First-principles data

## hexagonal Ge$_{7}$Pd$_{12}$Sc$_{2}$ in P-6, hexagonal
r2SCAN meta-GGA results
electrons per atom (filled shells, Sc 3d): 1.8
band centre from the Fermi level (filled shells, Sc 3d): -2.11 eV
electrons per atom (filled shells, Pd 4d): 9.3
band centre from the Fermi level (filled shells, Pd 4d): -3.63 eV
electrons per atom (filled shells, Ge 4s): 1.4
band centre from the Fermi level (filled shells, Ge 4s): -9.47 eV

## Hf6Rh5Pd in Immm
r2SCAN meta-GGA results
electrons per atom (filled shells, Hf 5d): 2.8
band centre from the Fermi level (filled shells, Hf 5d): -3.20 eV
electrons per atom (filled shells, Rh 4d): 8.3
band centre from the Fermi level (filled shells, Rh 4d): -3.42 eV
electrons per atom (filled shells, Pd 4d): 9.2
band centre from the Fermi level (filled shells, Pd 4d): -4.25 eV

## tetragonal Ba$_{2}$In$_{7}$Sn in P-4m2, tetragonal
r2SCAN meta-GGA results
electrons per atom (filled shells, Sn 5s): 1.5
band centre from the Fermi level (filled shells, Sn 5s): -7.20 eV
electrons per atom (filled shells, Sn 5p): 2.7
band centre from the Fermi level (filled shells, Sn 5p): -2.98 eV

## orthorhombic B$_{3}$BiNiO$_{7}$ in Aem2, orthorhombic
r2SCAN+U results
electrons per atom (filled shells, Bi 6s): 1.8
band centre from the valence band top (filled shells, Bi 6s): -8.57 eV
electrons per atom (filled shells, Bi 6p): 1.3
band centre from the valence band top (filled shells, Bi 6p): -4.13 eV
electrons per atom (filled shells, Ni 3d): 8.2
band centre from the valence band top (filled shells, Ni 3d): -2.31 eV

## Ca3Mg2In in Cmmm
r2SCAN meta-GGA results
electrons per atom (filled shells, In 5s): 1.7
band centre from the Fermi level (filled shells, In 5s): -5.16 eV
electrons per atom (filled shells, In 5p): 3.4
band centre from the Fermi level (filled shells, In 5p): -1.33 eV

## orthorhombic As$_{3}$Co$_{2}$Pd$_{4}$ in Amm2, orthorhombic
r2SCAN meta-GGA results
electrons per atom (filled shells, As 4p): 3.6
band centre from the Fermi level (filled shells, As 4p): -5.19 eV

## tetragonal Fe$_{3}$W in P4/mmm, tetragonal
r2SCAN meta-GGA results
electrons per atom (filled shells, W 5d): 5.1
band centre from the Fermi level (filled shells, W 5d): -2.88 eV
electrons per atom (filled shells, Fe 3d): 6.7
band centre from the Fermi level (filled shells, Fe 3d): -2.47 eV

## orthorhombic Pt$_{3}$Sn$_{2}$ in Cmcm, orthorhombic
r2SCAN meta-GGA results
electrons per atom (filled shells, Pt 5d): 9.1
band centre from the Fermi level (filled shells, Pt 5d): -3.51 eV
electrons per atom (filled shells, Sn 5s): 1.4
band centre from the Fermi level (filled shells, Sn 5s): -8.09 eV
electrons per atom (filled shells, Sn 5p): 2.5
band centre from the Fermi level (filled shells, Sn 5p): -4.22 eV

## monoclinic Ca$_{3}$NiSn$_{3}$ in C2/m, monoclinic
r2SCAN meta-GGA results
electrons per atom (filled shells, Ni 3d): 9.0
band centre from the Fermi level (filled shells, Ni 3d): -1.54 eV
electrons per atom (filled shells, Sn 5s): 1.6
band centre from the Fermi level (filled shells, Sn 5s): -7.38 eV
electrons per atom (filled shells, Sn 5p): 3.6
band centre from the Fermi level (filled shells, Sn 5p): -2.17 eV

## cubic Ba$_{3}$GaO in Pm-3m, cubic
r2SCAN+rVV10 results
electrons per atom (filled shells, Ba 5p): 5.9
band centre from the Fermi level (filled shells, Ba 5p): -13.99 eV
electrons per atom (filled shells, Ga 4s): 1.7
band centre from the Fermi level (filled shells, Ga 4s): -5.18 eV
electrons per atom (filled shells, Ga 4p): 3.2
band centre from the Fermi level (filled shells, Ga 4p): -0.57 eV

## rhombohedral KNi$_{2}$Se$_{3}$ in R-3m, rhombohedral
r2SCAN meta-GGA results
electrons per atom (filled shells, K 3p): 6.0
band centre from the valence band top (filled shells, K 3p): -14.33 eV
electrons per atom (filled shells, Ni 3d): 8.7
band centre from the valence band top (filled shells, Ni 3d): -1.51 eV
electrons per atom (filled shells, Se 4p): 4.6
band centre from the valence band top (filled shells, Se 4p): -3.13 eV

## C18H22CuN4O8 in P-1
r2SCAN+rVV10 results
electrons per atom (filled shells, C 2p): 2.5
band centre from the valence band top (filled shells, C 2p): -5.61 eV
electrons per atom (filled shells, O 2p): 4.7
band centre from the valence band top (filled shells, O 2p): -3.32 eV

## tetragonal BaMg$_{2}$SiZn in I4mm, tetragonal
r2SCAN meta-GGA results
electrons per atom (filled shells, Ba 5p): 6.0
band centre from the Fermi level (filled shells, Ba 5p): -13.57 eV
electrons per atom (filled shells, Zn 3d): 10
band centre from the Fermi level (filled shells, Zn 3d): -7.27 eV
electrons per atom (filled shells, Si 3p): 4.3
band centre from the Fermi level (filled shells, Si 3p): -1.92 eV

## monoclinic Ag$_{2}$GaIn$_{8}$ in C2/m, monoclinic
r2SCAN meta-GGA results
electrons per atom (filled shells, Ga 4s): 1.2
band centre from the Fermi level (filled shells, Ga 4s): -6.14 eV
electrons per atom (filled shells, Ga 4p): 2.2
band centre from the Fermi level (filled shells, Ga 4p): -3.63 eV

## tetragonal Ga$_{4}$ScTi$_{2}$ in I4/mmm, tetragonal
r2SCAN meta-GGA results
electrons per atom (filled shells, Sc 3d): 1.8
band centre from the Fermi level (filled shells, Sc 3d): -1.57 eV
electrons per atom (filled shells, Ti 3d): 3.0
band centre from the Fermi level (filled shells, Ti 3d): -1.61 eV
electrons per atom (filled shells, Ga 4s): 1.1
band centre from the Fermi level (filled shells, Ga 4s): -6.83 eV

## LaCoRhSi2 in I-4m2
r2SCAN meta-GGA results
electrons per atom (filled shells, La 5d): 2.2
band centre from the Fermi level (filled shells, La 5d): -2.85 eV
electrons per atom (filled shells, La 4f): 0.2
band centre from the Fermi level (filled shells, La 4f): -2.12 eV
electrons per atom (filled shells, Co 3d): 7.9
band centre from the Fermi level (filled shells, Co 3d): -1.99 eV

## hexagonal AlHfIr in P-62m, hexagonal
r2SCAN meta-GGA results
electrons per atom (filled shells, Hf 5d): 3.0
band centre from the Fermi level (filled shells, Hf 5d): -2.94 eV
electrons per atom (filled shells, Ir 5d): 8.0
band centre from the Fermi level (filled shells, Ir 5d): -3.32 eV
electrons per atom (filled shells, Al 3p): 2.3
band centre from the Fermi level (filled shells, Al 3p): -3.51 eV

## orthorhombic MgN$_{2}$Ti in Pnma, orthorhombic
r2SCAN meta-GGA results
electrons per atom (filled shells, Ti 3d): 2.2
band centre from the valence band top (filled shells, Ti 3d): -3.41 eV
electrons per atom (filled shells, N 2p): 4.5
band centre from the valence band top (filled shells, N 2p): -3.02 eV

## trigonal CaNpO$_{6}$Sc in P-31c, trigonal
r2SCAN meta-GGA results
electrons per atom (filled shells, Sc 3d): 1.2
band centre from the valence band top (filled shells, Sc 3d): -2.28 eV
electrons per atom (filled shells, Np 6d): 1.7
band centre from the valence band top (filled shells, Np 6d): -3.31 eV
electrons per atom (filled shells, Np 5f): 3.5
band centre from the valence band top (filled shells, Np 5f): -1.92 eV

## rhombohedral Mg$_{2}$P$_{2}$Se$_{6}$ in R-3, rhombohedral
r2SCAN+rVV10 results
electrons per atom (filled shells, P 3p): 3.0
electrons per atom (filled shells, Se 4p): 4.7
band centre from the valence band top (filled shells, Se 4p): -2.14 eV

## monoclinic C$_{6}$H$_{24}$I$_{2}$N$_{4}$O$_{2}$ in P2$_{1}$/c, monoclinic
r2SCAN+rVV10 results
electrons per atom (filled shells, C 2p): 2.9
band centre from the valence band top (filled shells, C 2p): -5.57 eV
electrons per atom (filled shells, H 1s): 0.6
band centre from the valence band top (filled shells, H 1s): -6.32 eV
electrons per atom (filled shells, O 2p): 5.0
band centre from the valence band top (filled shells, O 2p): -4.29 eV

## orthorhombic MnRh$_{4}$Zn$_{3}$ in Pmmm, orthorhombic
r2SCAN meta-GGA results
electrons per atom (filled shells, Mn 3d): 5.5
band centre from the Fermi level (filled shells, Mn 3d): -2.84 eV
electrons per atom (filled shells, Rh 4d): 8.6
band centre from the Fermi level (filled shells, Rh 4d): -2.22 eV
electrons per atom (filled shells, Zn 3d): 10
band centre from the Fermi level (filled shells, Zn 3d): -6.79 eV

## tetragonal CrHf$_{5}$Sb$_{2}$ in I4/mcm, tetragonal
r2SCAN meta-GGA results
electrons per atom (filled shells, Hf 5d): 3.1
band centre from the Fermi level (filled shells, Hf 5d): -1.92 eV
electrons per atom (filled shells, Cr 3d): 5.0
band centre from the Fermi level (filled shells, Cr 3d): -1.94 eV
electrons per atom (filled shells, Sb 5s): 1.4
band centre from the Fermi level (filled shells, Sb 5s): -10.56 eV

## orthorhombic In$_{3}$Ni$_{4}$Y$_{2}$ in Cmce, orthorhombic
r2SCAN meta-GGA results
electrons per atom (filled shells, Y 4d): 2.1
band centre from the Fermi level (filled shells, Y 4d): -2.42 eV
electrons per atom (filled shells, Ni 3d): 8.9
band centre from the Fermi level (filled shells, Ni 3d): -1.78 eV
electrons per atom (filled shells, In 5s): 1.1
band centre from the Fermi level (filled shells, In 5s): -6.27 eV

## trigonal AmFr$_{3}$O$_{8}$P$_{2}$ in P-3m1, trigonal
r2SCAN meta-GGA results
electrons per atom (filled shells, O 2p): 5.0
band centre from the valence band top (filled shells, O 2p): -3.88 eV

## triclinic IrRh$_{5}$Ta$_{4}$ in P-1, triclinic
r2SCAN meta-GGA results
electrons per atom (filled shells, Ta 5d): 3.8
band centre from the Fermi level (filled shells, Ta 5d): -3.13 eV
electrons per atom (filled shells, Rh 4d): 8.2
band centre from the Fermi level (filled shells, Rh 4d): -3.23 eV
electrons per atom (filled shells, Ir 5d): 7.9
band centre from the Fermi level (filled shells, Ir 5d): -3.67 eV

## Ag7Zn2Sn2 in Cm
r2SCAN meta-GGA results
electrons per atom (filled shells, Ag 4d): 9.8
band centre from the Fermi level (filled shells, Ag 4d): -5.21 eV
electrons per atom (filled shells, Zn 3d): 10
band centre from the Fermi level (filled shells, Zn 3d): -7.83 eV
electrons per atom (filled shells, Sn 5s): 1.7
band centre from the Fermi level (filled shells, Sn 5s): -7.58 eV

## monoclinic C$_{6}$H$_{14}$Cl$_{2}$CuN$_{6}$O$_{4}$ in P2$_{1}$/c, monoclinic
r2SCAN+rVV10 results
electrons per atom (filled shells, N 2p): 4.0
band centre from the valence band top (filled shells, N 2p): -5.75 eV
electrons per atom (filled shells, H 1s): 0.5
band centre from the valence band top (filled shells, H 1s): -7.41 eV
electrons per atom (filled shells, Cl 3p): 5.6
band centre from the valence band top (filled shells, Cl 3p): -1.97 eV

## orthorhombic Fe$_{5}$V$_{3}$ in Cmmm, orthorhombic
r2SCAN meta-GGA results
electrons per atom (filled shells, V 3d): 3.9
band centre from the Fermi level (filled shells, V 3d): -2.45 eV
electrons per atom (filled shells, Fe 3d): 6.7
band centre from the Fermi level (filled shells, Fe 3d): -2.90 eV

## monoclinic AlLa$_{2}$Pd$_{2}$ in C2/c, monoclinic
r2SCAN meta-GGA results
electrons per atom (filled shells, Al 3p): 2.1
band centre from the Fermi level (filled shells, Al 3p): -2.06 eV

## SrGdAgTe3 in Cmcm
r2SCAN+rVV10 results
electrons per atom (filled shells, Ag 4d): 9.9
band centre from the valence band top (filled shells, Ag 4d): -4.41 eV
electrons per atom (filled shells, Gd 5d): 1.9
electrons per atom (filled shells, Gd 4f): 7.1
band centre from the valence band top (filled shells, Gd 4f): -5.50 eV
electrons per atom (filled shells, Te 5s): 1.8

## BaSr2Al2Sb4 in C2/m
r2SCAN+rVV10 results
electrons per atom (filled shells, Ba 5p): 6.0
band centre from the Fermi level (filled shells, Ba 5p): -13.67 eV
electrons per atom (filled shells, Al 3p): 1.9
electrons per atom (filled shells, Sb 5s): 1.7
band centre from the Fermi level (filled shells, Sb 5s): -9.21 eV
electrons per atom (filled shells, Sb 5p): 4.3